Simulation summary

| formula | symmetry | case | theory | result |
|---|---|---|---|---|
| Cu1 In5 Pd4 | P3m1 | biaxially strained by +2% in the (0001) plane | DFT-LDA | mean density of states in a window of roughly ±0.2 eV centred on E_F 0.435 states/eV per atom |
| Al2 Pd1 | Fm-3m | - | DFT-LDA | mean density of states in a window of roughly ±0.2 eV centred on E_F 0.380 states/eV per atom; average band velocity magnitude at E_F 10.63 10⁵ m/s; arithmetic mean of the Voigt and Reuss shear moduli 38.75 GPa; E_VRH 105.5 GPa; C11 170.5 GPa; C12 103.9 GPa |